DFT results

monoclinic Rh$_4$SnAs$_3$ (space group Pm) by r2SCAN → V$_{zz}$ at the Sn nucleus -11.5 ×10²¹ V/m², tin electric field gradient (EFG) asymmetry parameter 0.79
triclinic C$_{24}$H$_{34}$N$_2$O$_2$Si$_2$ (space group P-1) by r2SCAN+rVV10 → V$_{zz}$ at the O nucleus 16.2 ×10²¹ V/m², oxygen electric field gradient (EFG) asymmetry parameter 0.38, O quadrupolar coupling magnitude 10.1 MHz, highest nuclear quadrupole resonance frequency of oxygen 2.93 MHz
Al2CrS4 (space group P-1) by r2SCAN → V$_{zz}$ at the Al nucleus -0.33 ×10²¹ V/m², aluminum electric field gradient (EFG) asymmetry parameter 0.60, Al quadrupolar coupling magnitude 1.15 MHz, highest nuclear quadrupole resonance frequency of aluminum 0.326 MHz, V$_{zz}$ at the Cr nucleus -3.31 ×10²¹ V/m², chromium electric field gradient (EFG) asymmetry parameter 0.20
monoclinic Ba$_3$Ga$_2$Sb$_4$ (space group C2/m) by r2SCAN+rVV10 → V$_{zz}$ at the Ga nucleus -2.98 ×10²¹ V/m², gallium electric field gradient (EFG) asymmetry parameter 0.00, Ga quadrupolar coupling magnitude 12.3 MHz, highest nuclear quadrupole resonance frequency of gallium 6.16 MHz
orthorhombic LaMgNiAl (space group Amm2) by r2SCAN → V$_{zz}$ at the Mg nucleus 1.00 ×10²¹ V/m², magnesium electric field gradient (EFG) asymmetry parameter 0.40, Mg quadrupolar coupling magnitude 4.79 MHz, highest nuclear quadrupole resonance frequency of magnesium 1.40 MHz, V$_{zz}$ at the Al nucleus 1.19 ×10²¹ V/m², aluminum electric field gradient (EFG) asymmetry parameter 0.53
monoclinic Cs$_2$Mg$_3$SnAs$_4$ (space group Cm) by r2SCAN+rVV10 → V$_{zz}$ at the Sn nucleus -8.19 ×10²¹ V/m², tin electric field gradient (EFG) asymmetry parameter 0.95
RbK2InCl4 (space group P2/m) by r2SCAN+rVV10 → V$_{zz}$ at the Rb nucleus -0.89 ×10²¹ V/m², rubidium electric field gradient (EFG) asymmetry parameter 0.64, Rb quadrupolar coupling magnitude 2.86 MHz, highest nuclear quadrupole resonance frequency of rubidium 1.52 MHz, V$_{zz}$ at the In nucleus -0.68 ×10²¹ V/m², indium electric field gradient (EFG) asymmetry parameter 0.09
La8Zn2Al (space group C2/m) by r2SCAN → V$_{zz}$ at the Zn nucleus 0.49 ×10²¹ V/m², zinc electric field gradient (EFG) asymmetry parameter 0.55, Zn quadrupolar coupling magnitude 1.45 MHz, highest nuclear quadrupole resonance frequency of zinc 0.414 MHz, V$_{zz}$ at the Al nucleus -0.54 ×10²¹ V/m², aluminum electric field gradient (EFG) asymmetry parameter 0.09